crystal & symmetry & functional & result \\
\hline
PrPd2Si2 & I4/mmm & DFT (r2SCAN) & unit cell volume (10 atoms) 179.0 Å³ \\
Ba2SrZr2SnO9 & #164 & SevenNet-0 (machine-learned potential) & unit cell volume 223.9 Å³; number of atoms in the cell 15 \\
Zn3P2 (zinc phosphide) & #224 & PBE+rVV10L & cell volume V 183.6 Å³; number of atoms in the cell 10 \\
Cd4SSe2Te & #160 & DFT-PBEsol & conventional cell volume (hexagonal axes) 545.7 Å³; number of formula units Z 3; volume per atom 22.74 Å³ \\
Mn3Fe2 & #166 & DFT (r2SCAN) & conventional cell volume (hexagonal axes) 202.7 Å³; number of formula units Z 3; volume per atom 13.51 Å³ \\
3R-calcium disilicide & - & DFT (r2SCAN) & cell volume (hexagonal axes) 202.0 Å³; number of atoms in the cell 9; volume per atom 22.44 Å³ \\
CdZnTe2 & P3m1 & PET-OMAD-S (machine-learned potential) & unit-cell volume 124.3 Å³; number of formula units Z 1 \\
Sb3GaS3Se3 & R3 & DFT-PBEsol & unit cell volume (hexagonal axes, 30 atoms) 768.0 Å³ \\
LaTh5S6 & C2/m & DFT (r2SCAN) & unit cell volume (24 atoms) 569.3 Å³ \\
defect chalcopyrite HgGa2Te4 & I-4 & PBE+D3(BJ) & volume of the conventional unit cell 440.6 Å³; number of formula units Z 2; volume per atom 31.47 Å³ \\
ThRuSi3 & #107 & r2SCAN+SOC & cell volume 176.8 Å³; number of formula units Z 2 \\
MnRhAs & #189 & PET-OMat-S (machine-learned potential) & unit-cell volume (Z = 3) 134.6 Å³; volume per atom 14.96 Å³ \\
CaZn2In & #194 & DFT (r2SCAN) & unit-cell volume (Z = 2) 172.3 Å³ \\
Tl2SnF6 & #164 & DFT-PBEsol & unit cell volume 150.0 Å³; number of atoms in the cell 9; volume per atom 16.66 Å³ \\
CoNiAl5 & #8 & DFT-PBEsol & unit cell volume 191.1 Å³; number of atoms in the cell 14 \\
AgSeO3 & #11 & DFT-PBEsol & volume of the unit cell (20 atoms) 243.1 Å³ \\
CaPdCl6 & R-3 & PW91 & volume of the conventional unit cell (hexagonal axes) 606.5 Å³; number of formula units Z 3 \\
Pd7PbSb2 & #69 & DFT (LDA) & unit-cell volume (Z = 4) 697.6 Å³ \\
ordered ZnSn0.5Ge0.5O3 & #46 & MACE-MPA-0 (machine-learned potential) & volume of the unit cell (40 atoms) 660.0 Å³ \\
NbZrO4 & #7 & MACE-MPA-0 (machine-learned potential) & unit-cell volume 135.5 Å³; number of formula units Z 2 \\
(C4H8O2)(Cl2) & #12 & HSE06+D3 & conventional cell volume (32 atoms) 334.4 Å³ \\
Cs4SrNp3O12 & #229 & DFT (r2SCAN) & cell volume V 694.0 Å³; number of formula units Z 2 \\
Ti2CAs & R3m & DFT (r2SCAN) & cell volume V (hexagonal axes) 159.2 Å³; number of formula units Z 3 \\
Ti4CN & #14 & DFT (r2SCAN) & volume of the unit cell (12 atoms) 152.3 Å³ \\
InSiSe3 & #162 & r2SCAN+rVV10 & volume of the unit cell 249.9 Å³; number of formula units Z 2 \\
Sc2CaHfO6 & #146 & DFT-PBE & unit cell volume (hexagonal axes) 381.9 Å³; number of formula units Z 3 \\
SrCu2Sn2 & #12 & DFT (r2SCAN) & volume of the conventional unit cell (10 atoms) 223.5 Å³ \\
Be4Si & #87 & DFT (r2SCAN) & unit-cell volume 95.40 Å³; number of atoms in the cell 10; volume per atom 9.540 Å³ \\
CsRb3I4 & #221 & PET-OMAD-S (machine-learned potential) & volume of the unit cell 404.0 Å³; number of formula units Z 1 \\
HfTi5N6 & #10 & PET-OMat-S (machine-learned potential) & conventional cell volume 120.0 Å³; number of atoms in the cell 12 \\
CuSn & P6/mmm & r2SCAN+D3(BJ)-ATM & unit cell volume 113.0 Å³; number of formula units Z 3 \\
InGa7N8 & #156 & PET-MAD-S 1.6+D3(BJ) (machine-learned potential) & cell volume 188.3 Å³; number of formula units Z 1 \\